DFT results

Al5 Ga1 P3 Sb3 (space group Pmm2), neutral Al vacancy (next to 4 P), 24-atom cell, μ_i = μ_i(pure element) by rev-vdW-DF2 (remark: doubtful: it includes the strain energy of another functional's geometry) → formation energy E_f 4.25 eV